Simulation summary

HSE06 predicts that Sr4CaO5 (I4/m) has a unit cell volume of 329.2 Å³ and a number of formula units Z of 2.

PBEsol predicts that Ti2TaW3 (Cmmm) has a cell volume of 190.5 Å³ and a number of formula units Z of 2.

r²SCAN+D3(BJ) gives MgSc5Ir4 (P4/mmm) a unit-cell volume of 179.9 Å³, a number of atoms in the cell of 10 and a volume per atom of 17.99 Å³.

PBE predicts that Li2PdH4 (I4/mmm) has a unit cell volume (14 atoms) of 132.7 Å³.